First-principles data

Q: What does r2SCAN+U give for ZnFeAlO₄ (Imma, #74)?
A: The electron density-of-states effective mass is 4.7 m₀, the CB effective density of states at room temperature is 2.5e+20 cm⁻³, the gap to the next-higher conduction band in the same spin channel is 0.34 eV, the hole effective mass is 2.3 m₀, the density of states effective mass of holes is 6.1 m₀ and the N_V (300 K) is 3.8e+20 cm⁻³.

Task: estimate the r2SCAN+rVV10 result for SrAsS₃ (P1, #1).
Answer: electron density-of-states effective mass 1.9 m₀, CB effective density of states at room temperature 6.3e+19 cm⁻³, energy offset of the second conduction band from the first 0.38 eV, hole effective mass 3.3 m₀, density of states effective mass of holes 7.6 m₀ and N_V (300 K) 5.2e+20 cm⁻³